First-principles data

Q: What does DFT-r2SCAN give for Zr₃AuS in Cmcm?
A: The unit-cell volume is 403.2 Å³ and the number of atoms in the cell is 20.

Task: estimate the GFN1-xTB (tight binding) result for Ti4WC4N in R-3m.
Answer: unit-cell volume (hexagonal axes, Z = 3) 284.1 Å³ and volume per atom 9.472 Å³

Task: estimate the r2SCAN+rVV10 result for LiInSe₂ in Pna2₁.
Answer: unit-cell volume 414.9 Å³ and number of atoms in the cell 16

Q: What does DFT-r2SCAN give for KAlICl3 in Pnma?
A: The unit-cell volume is 800.2 Å³ and the number of atoms in the cell is 24.

Task: estimate the DFT-r2SCAN result for Li3SbS4 in R3c.
Answer: unit-cell volume (hexagonal axes, 48 atoms) 1040 Å³

Q: What does DFT-r2SCAN give for Al₅P₂As₃ in Imm2?
A: The unit-cell volume is 437.4 Å³ and the number of atoms in the cell is 20.

Q: What does DFT-PBEsol give for Rh2O3(II)-type Al₂O₃?
A: The unit-cell volume (Z = 4) is 167.5 Å³ and the volume per atom is 8.373 Å³.

Q: What does r2SCAN+rVV10 give for C₁₂H₁₂DyNaO₁₂ in C222₁?
A: The unit-cell volume is 1517 Å³ and the number of atoms in the cell is 152.

Q: What does DFT-r2SCAN give for LiAuSe in Cmcm?
A: The unit-cell volume is 297.3 Å³ and the number of atoms in the cell is 12.

Task: estimate the DFT-PBEsol result for Ta₃W₅ in Im3̄m.
Answer: unit-cell volume 260.4 Å³ and number of atoms in the cell 16

Q: What does DFT-r2SCAN give for TiAu₄ in I4/m?
A: The unit-cell volume is 169.9 Å³ and the number of atoms in the cell is 10.

Q: What does SevenNet-l3i5 (machine-learned potential) give for MgAl₂ in P3̄m1?
A: The unit-cell volume (Z = 1) is 55.67 Å³.